Simulation summary

r²SCAN+rVV10 run on Ca1 La2 Sb2 (space group P4/mbm) finished: total spin moment per formula unit = 0.00 μB
DFT-r2SCAN run on As1 Mg1 Rb1 (space group P-6m2) finished: total spin moment per formula unit = 0.00 μB
DFT-PBEsol run on RbSbO2 (space group C2/c) finished: total spin moment per formula unit = 0.00 μB
PBEsol0 run on neodymium oxide chloride (space group Cmme) finished: total spin moment per formula unit = 0.00 μB
DFT-r2SCAN run on B3 Cd4 O10 Yb1 (space group Cm) finished: total spin moment per formula unit = 1.00 μB
DFT-PBE run on As1 Be2 Ni2 (space group P-3m1) finished: total spin moment per formula unit = 0.00 μB
r²SCAN+rVV10 run on Ti2PTe2 (space group R-3m) finished: total spin moment per formula unit = 0.00 μB
DFT-r2SCAN run on Ac2 Mg1 S4 (space group Ama2) finished: total spin moment per formula unit = 0.00 μB
DFT-r2SCAN run on Hf3 N4 Sc2 (space group R-3m) (remark: the magnetic order is undecided) finished: total spin moment per formula unit = 0.00 μB
PBEsol+SOC run on Cu3 V1 (space group Pm-3m) (remark: another spin order may be lower) finished: total spin moment per formula unit = 3.00 μB
DFT-r2SCAN run on Rh3 S6 Sb1 (space group R3) finished: total spin moment per formula unit = 0.00 μB
r²SCAN+rVV10 run on In2HfGeTe6 (space group P3) finished: total spin moment per formula unit = 0.00 μB
DFT-r2SCAN run on Ag1 In1 O3 Zn1 (space group R3m) finished: total spin moment per formula unit = 0.00 μB
PBE+U run on Li2CoO2F (space group P-3m1) finished: total spin moment per formula unit = 0.00 μB
revTPSS run on yavapaiite-type BaMoP2O8 (remark: other calculations of this phase find no net moment) finished: total spin moment per formula unit = 2.00 μB
DFT-HSE06 run on Ca2 O6 Pt1 Ru1 (space group C2/m) (remark: other calculations of this phase find no net moment) finished: total spin moment per formula unit = 2.0 μB